First-principles data

r2SCAN predicts that ZrCu5 [F-43m] has a volume of 13.2 Å³/atom.
r2SCAN gives tetragonal PtPdHf₄ [P4/mmm] a volume of 19.3 Å³/atom.